C₁₇H₁₅NO₄ (P1) by r2SCAN+rVV10 -> C24 -3.9 GPa, C25 3.7 GPa, C26 -3.5 GPa, C34 -2.5 GPa, C35 1.9 GPa, C36 -1.3 GPa
C₁₈H₁₄N₄ (P1̄) by r2SCAN+rVV10 -> C24 3.2 GPa, C25 5.3 GPa, C26 4.9 GPa, C34 3.2 GPa, C35 9.0 GPa, C36 7.3 GPa
Zn2GaAl (C2/m) by DFT-r2SCAN -> C44 23.0 GPa, C55 29.8 GPa, C66 45.8 GPa, C15 -12.9 GPa, C25 -14.3 GPa, C35 27.7 GPa
B1 Ca2 Cl1 N2 (Pnma) by DFT-r2SCAN -> C44 27.1 GPa, C55 24.5 GPa, C66 31.0 GPa
Ni1 O24 P6 V5 (P1) by r2SCAN+U -> C11 168 GPa, C12 124 GPa, C13 110 GPa, C22 206 GPa, C23 117 GPa, C33 234 GPa
Co1 Ga3 Ni2 (P4/mmm) by DFT-r2SCAN -> C11 214 GPa, C12 166 GPa, C13 145 GPa, C33 247 GPa, C44 101 GPa, C66 106 GPa
Al2 Hf3 Ti3 (Pmmm) by DFT-r2SCAN -> C11 153 GPa, C12 73.6 GPa, C13 77.9 GPa, C22 156 GPa, C23 83.8 GPa, C33 159 GPa
Au2 N2 Sr5 (C2/m) by r2SCAN+rVV10 -> C44 12.4 GPa, C55 18.9 GPa, C66 23.1 GPa, C15 -0.2 GPa, C25 1.0 GPa, C35 -2.1 GPa